Calculated properties

Q: What does r2SCAN meta-GGA give for Al12AuLa4 (space group Im-3m)?
A: The hull distance is 93 meV atom⁻¹, the cohesive energy is 4.12 eV per atom, the density of states at the Fermi level is 0.39 per eV per atom, the bare Sommerfeld coefficient is 15.8 mJ/(mol K²), the density is 4.97 g/cm^3 and the ΔHf (incl. SOC) is -0.463 eV per atom.

Q: What does r2SCAN meta-GGA give for Sr8AgZn2 (space group Cm)?
A: The hull distance is 78 meV atom⁻¹, the cohesive energy is 1.88 eV per atom, the density of states at the Fermi level is 0.80 per eV per atom, the bare Sommerfeld coefficient is 20.9 mJ/(mol K²) and the density is 3.29 g/cm^3.

Task: estimate the r2SCAN meta-GGA result for GaPt2Rh (space group Fmmm).
Answer: hull distance 4 meV atom⁻¹, cohesive energy 5.35 eV per atom, density of states at the Fermi level 0.63 per eV per atom, bare Sommerfeld coefficient 5.96 mJ/(mol K²), density 16 g/cm^3 and ΔHf (incl. SOC) -0.424 eV per atom

Task: estimate the r2SCAN meta-GGA result for BaCaSr (space group Fmm2).
Answer: hull distance 26 meV atom⁻¹, cohesive energy 1.96 eV per atom, density of states at the Fermi level 1.20 per eV per atom, bare Sommerfeld coefficient 8.52 mJ/(mol K²) and density 2.64 g/cm^3